Calculated properties

At the r2SCAN+rVV10 level, In4SnBi4 (I4/m) shows a theoretical density of 9.09 g/cm³, a formation energy with respect to competing phases of 131 meV atom⁻¹, an E$_{coh}$ per atom of 2.60 eV atom⁻¹ and a D(E$_{F}$) of 0.56 per eV per atom.

According to DFT-r2SCAN, TiWC2 (P4/mmm) has a theoretical density of 10.45 g/cm³, an E$_{coh}$ per atom of 7.45 eV atom⁻¹ and a D(E$_{F}$) of 0.363 per eV per atom.

At the r2SCAN+rVV10 level, Hf$_{26.2}$La$_{12.9}$O$_{39}$N$_{21.9}$ glass (remark: a learned potential made the glass) shows a density (d) of 8.512 g/cm³, an E of 121.565 GPa, an average cation coordination number of 6.009, an average bond length of 2.257 Å and an energy of formation from the elements of -2.971 eV atom⁻¹.

At the DFT-r2SCAN level, cubic In$_{3}$WO$_{6}$ (Ia-3d) shows a theoretical density of 7.02 g/cm³, a formation energy with respect to competing phases of 226 meV atom⁻¹, an E$_{coh}$ per atom of 4.86 eV atom⁻¹ and a D(E$_{F}$) of 0.03 per eV per atom.